DFT results

According to SCAN+rVV10, high quartz (silica) has an energy relative to the I41/amd phase of -45.21 meV atom⁻¹.